Computed values

| Crystal | Space group | Method | Real part ε1 of the complex permittivity for 633 nm light | Imaginary relative permittivity (2nk) at 633 nm |
|---|---|---|---|---|
| Pd3PtAs2 | No. 36 | r2SCAN | -2.9 | 21 |